First-principles data

compound, symmetry, system, theory, result, experiment
CsCl-type caesium bromide, -, calculated at 300 K, r²SCAN+rVV10, frequency below which heat is carried in 100 nm grains (50%) 47 cm-1; frequency below which heat is carried in 100 nm grains (90%) 73 cm-1, -
M-yttrium orthoniobate, -, -, r²SCAN, computed smallest direct gap 4.309 eV, optical gap 4.4 eV (luminescence excitation spectrum)
Bi3GaS6, Cmc21, "substitutional lead impurity at the bismuth site, 8b (0.19, 0.4, 0.07)", r²SCAN+rVV10 with HSE06 band edges, transition level above valence band (+3/+1) 0.54 eV; transition level below conduction band (+3/+1) 1.61 eV; transition level above valence band (+1/-1) 0.88 eV; transition level below conduction band (+1/-1) 1.26 eV, -
CsKHgGe, Pnma, -, HSE, computed least direct gap 0.41 eV, -
sodium hexahydroxostannate(IV), R-3, (01-15) slab, r²SCAN, surface energy 0.30 J/m², -
Sc4Mo2Ge3C3, C2/c, -, r²SCAN, field gradient Vzz (Mo) 2.75 ×10²¹ V/m²; field gradient's asymmetry (Mo) 0.70; quadrupole coupling size (Mo) 1.46 MHz; highest NQR line (Mo) 0.407 MHz, -
SrMg11Ag, C2/m, -, r²SCAN, unscreened plasma energy of free electrons 4.87 eV; least unscreened plasma energy over polarisations 4.60 eV; lowest plasmon 10.33 eV; plasmonic quality −ε1/ε2 at 633 nm 1.5; sunlight absorbed by an opaque piece 18 %; daylight through a 10 nm film 25 %, -
K4(H2P2O7)2·H2O, C2/c, "substitutional chlorine impurity at the oxygen site, Wyckoff site 4e at 0, 0.5, 0.25, growth conditions giving the lowest defect formation energy", r²SCAN with HSE06 band edges, formation energy with Fermi level at valence band top (charge +1) -2.28 eV; formation energy with Fermi level at valence band top (charge -1) 6.01 eV, -